Calculated properties

TaTi3Zn2Si2 [Cmcm] was studied in PET-MAD-S 1.6 (machine-learned potential), where its cell volume (Z = 4) equals 476.7 Å³ and its volume per atom equals 14.90 Å³.

CsTlZn2P2 [P-3m1] was studied in PBEsol, where its unit cell volume equals 149.7 Å³ and its number of atoms in the cell equals 6.

Within MACE-MPA-0 (machine-learned potential), Cd2LuSbO6 [C2/m] is found to have a cell volume (20 atoms) of 260.8 Å³.

Within vdW-DF-cx, In3N2P [I-4m2] is found to have a volume of the unit cell of 222.6 Å³ and a number of atoms in the cell of 12.